- LiSrP [P63/mmc]: r2SCAN electron density of states mass 1.4 m_e, effective density of conduction states at 300 K 4.2e+19 per cm³, distance to the next conduction band 0.30 eV, hole mass 0.57 m_e, hole density of states mass 0.96 m_e, effective density of valence states at 300 K 2.3e+19 per cm³
- orthorhombic Pt2PdMgO6 [Cmmm, orthorhombic]: r2SCAN electron density of states mass 3.6 m_e, effective density of conduction states at 300 K 1.7e+20 per cm³, distance to the next conduction band 0.22 eV, hole mass 1.4 m_e, hole density of states mass 3.7 m_e, effective density of valence states at 300 K 1.8e+20 per cm³